Co3FePd3 (space group R3m, no. 160) by EAM (force field) -> cell volume (hexagonal axes) 273.0 Å³, number of formula units Z 3
n = 2 Ruddlesden–Popper O7Sr3Ti2 by PET-OMat-S+D3(BJ) (machine-learned potential) -> volume of the unit cell (24 atoms) 311.1 Å³, volume per atom 12.96 Å³
Cl3CoRb (space group Pm-3m, no. 221) by r²SCAN -> conventional cell volume (5 atoms) 118.4 Å³
TlCl (space group Fm-3m) by MACE-MPA-0 (machine-learned potential) -> conventional cell volume 279.9 Å³, number of atoms in the cell 8
CaSrZn (space group P4/nmm, no. 129) by HSE06 -> unit cell volume 217.8 Å³, number of formula units Z 2, volume per atom 36.30 Å³
Zn6CN2Te (space group Pmn21) by PET-MAD-S 1.6 (machine-learned potential) -> unit-cell volume (Z = 2) 366.6 Å³, volume per atom 18.33 Å³
orthorhombic C3Cr7 by r²SCAN+D3 -> volume of the conventional unit cell 367.2 Å³, number of formula units Z 4
NdRuSi3 (space group I4mm) by PBE -> unit cell volume (Z = 2) 178.2 Å³
La3MgO5Cl (space group P4/nmm) by r²SCAN -> cell volume V (Z = 2) 322.8 Å³, volume per atom 16.14 Å³
rutile SnO2 (space group P42/mnm) by HSE06 -> unit-cell volume (6 atoms) 72.06 Å³, volume per atom 12.01 Å³
NbNi3 (space group Pmmn, no. 59) by r²SCAN -> unit cell volume (Z = 2) 96.30 Å³
MgAl (space group Pm-3m) by HSEsol -> cell volume V 37.86 Å³, number of atoms in the cell 2, volume per atom 18.93 Å³